## monoclinic Ag2AsSbTe4 (P2/m, no. 10)
r²SCAN+rVV10 results
CIE L*: 90
a*: -1
yellowness (b*): -2
chroma in the CIE L*a*b* colour space: 2

## orthorhombic Cs2NaSb (Cmcm, no. 63)
r²SCAN+rVV10 results
cell volume per atom: 47.0 Å3/atom